crystal	symmetry	theory	remark	result	experiment
PrCsSiTe4	P2_1/m, monoclinic	r2SCAN+rVV10	4f levels left out	E above hull 0.0 meV atom⁻¹; calculated density 5.12 g/cm³; formation energy with SOC -1.030 eV per atom	-
SmCaKBr6	P-31c, trigonal	r2SCAN+rVV10	4f levels left out	E above hull 27 meV atom⁻¹; calculated density 3.64 g/cm³	-
V3Rb2O8	P4bm, tetragonal	r2SCAN+U	-	E above hull 0.0 meV atom⁻¹; calculated density 3.38 g/cm³	-
KPO3NH3	P2_1/c, monoclinic	r²SCAN	-	E above hull 0.0 meV atom⁻¹; cohesive energy (E_coh) 4.27 eV per atom; calculated density 2.08 g/cm³	-
C10H18N2O8Zn	P2_1/c, monoclinic	r2SCAN+rVV10	-	E above hull 180 meV atom⁻¹; cohesive energy (E_coh) 4.47 eV per atom; calculated density 1.70 g/cm³	-
CrAcSrO4	I4mm, tetragonal	r2SCAN+U	-	E above hull 0.0 meV atom⁻¹; calculated density 7.37 g/cm³; formation energy with SOC -3.156 eV per atom	-
PuRb2CsF6	P2_1/c, monoclinic	r2SCAN+U	-	E above hull 34 meV atom⁻¹; calculated density 4.75 g/cm³	-
YbO2H2Cl	Pnma, orthorhombic	r2SCAN+rVV10	-	E above hull 0.0 meV atom⁻¹; cohesive energy (E_coh) 4.48 eV per atom; calculated density 5.95 g/cm³; formation energy with SOC -2.178 eV per atom	-
Li2AlCO7P	P2_1/m, monoclinic	r²SCAN	-	E above hull 24 meV atom⁻¹; cohesive energy (E_coh) 5.56 eV per atom; calculated density 2.59 g/cm³	-
Rb2AgCdBr5	Cmc21	r2SCAN+rVV10	-	E above hull 22 meV atom⁻¹; cohesive energy (E_coh) 2.84 eV per atom; calculated density 4.60 g/cm³	-
CuIrAsO6	C2/c	r2SCAN+U	-	E above hull 73 meV atom⁻¹; calculated density 7.50 g/cm³; formation energy with SOC -1.029 eV per atom	-
Pd2ZnRb2O6	C2/m, monoclinic	r²SCAN	-	E above hull 0.0 meV atom⁻¹; cohesive energy (E_coh) 3.66 eV per atom; calculated density 5.69 g/cm³	-
VSnInCl6	P312, trigonal	r2SCAN+U+rVV10	-	E above hull 137 meV atom⁻¹; calculated density 3.16 g/cm³; formation energy with SOC -1.201 eV per atom	-
In2PbS4	Pnma, orthorhombic	r²SCAN	-	E above hull 0.0 meV atom⁻¹; cohesive energy (E_coh) 3.52 eV per atom; calculated density 5.93 g/cm³; formation energy with SOC -0.708 eV per atom	In2PbS4 (monoclinic): density = 5.5 g/cm³
CuF	I4_1/amd, tetragonal	r²SCAN	-	E above hull 244 meV atom⁻¹; cohesive energy (E_coh) 3.52 eV per atom; calculated density 4.97 g/cm³	-
Gd2Rb2TeS3	P3m1, trigonal	r2SCAN+rVV10	-	E above hull 27 meV atom⁻¹; cohesive energy (E_coh) 4.73 eV per atom; calculated density 4.95 g/cm³; formation energy with SOC -1.983 eV per atom	-
NbCs5S4Br2	Amm2, orthorhombic	r2SCAN+rVV10	-	E above hull 76 meV atom⁻¹; cohesive energy (E_coh) 3.79 eV per atom; calculated density 3.51 g/cm³	-
Sc2Tl3SbSe6	C2/m, monoclinic	r2SCAN+rVV10	-	E above hull 0.0 meV atom⁻¹; cohesive energy (E_coh) 3.98 eV per atom; calculated density 6.77 g/cm³; formation energy with SOC -1.063 eV per atom	-
CrMnTl2Br6	I4/m, tetragonal	r2SCAN+U+rVV10	-	E above hull 33 meV atom⁻¹; calculated density 5.76 g/cm³; formation energy with SOC -0.989 eV per atom	-
Na3Cr3SiSe8	R-3m	r²SCAN	-	E above hull 19 meV atom⁻¹; cohesive energy (E_coh) 3.54 eV per atom; calculated density 4.51 g/cm³	-
Ni3CaBa2F12	R-3m, rhombohedral	r2SCAN+U	-	E above hull 92 meV atom⁻¹; calculated density 4.74 g/cm³	-
CuAgPO4	I-4, tetragonal	r2SCAN+U	-	E above hull 36 meV atom⁻¹; calculated density 4.88 g/cm³	-
Pu2CsCl7	Cmmm, orthorhombic	r2SCAN+rVV10	-	E above hull 31 meV atom⁻¹; cohesive energy (E_coh) 4.20 eV per atom; calculated density 4.42 g/cm³; formation energy with SOC -2.443 eV per atom	Pu2CsCl7 (phase not stated): formation enthalpy = -2399.4 kJ/mol (single crystal, 298.15 K, derived from reaction data)
Rb3Y2ScTe6	C2/m	r2SCAN+rVV10	-	E above hull 5 meV atom⁻¹; cohesive energy (E_coh) 4.13 eV per atom; calculated density 4.82 g/cm³; formation energy with SOC -1.585 eV per atom	-
C12H14O5S	P-1	r2SCAN+rVV10	-	E above hull 373 meV atom⁻¹; cohesive energy (E_coh) 4.62 eV per atom; calculated density 1.58 g/cm³	-
Ag2PbF6	P-1	r2SCAN+rVV10	-	E above hull 62 meV atom⁻¹; cohesive energy (E_coh) 3.34 eV per atom; calculated density 6.50 g/cm³; formation energy with SOC -1.664 eV per atom	-
ReAcTl2O6	C2/m, monoclinic	r²SCAN	-	E above hull 53 meV atom⁻¹; cohesive energy (E_coh) 5.22 eV per atom; calculated density 9.31 g/cm³; formation energy with SOC -1.944 eV per atom	-
SrPuGeO5	C2/c	r²SCAN	-	E above hull 74 meV atom⁻¹; cohesive energy (E_coh) 5.73 eV per atom; calculated density 6.55 g/cm³; formation energy with SOC -2.863 eV per atom	-
Na4Ho3YSe8	R-3m	r2SCAN+rVV10	-	E above hull 0.0 meV atom⁻¹; calculated density 5.46 g/cm³	-
RuP3O9	P-1, triclinic	r²SCAN	-	E above hull 0.0 meV atom⁻¹; cohesive energy (E_coh) 5.24 eV per atom; calculated density 3.07 g/cm³	-
SiSeS	Ima2	r2SCAN+rVV10	-	E above hull 18 meV atom⁻¹; cohesive energy (E_coh) 4.14 eV per atom; calculated density 2.91 g/cm³	SiSeS (phase not stated): density = 2.63 g/cm³ (orthorhombic, shock-synthesised)
NpLiS2	I4_1/amd, tetragonal	r²SCAN	-	E above hull 36 meV atom⁻¹; cohesive energy (E_coh) 4.86 eV per atom; calculated density 5.77 g/cm³; formation energy with SOC -1.848 eV per atom	-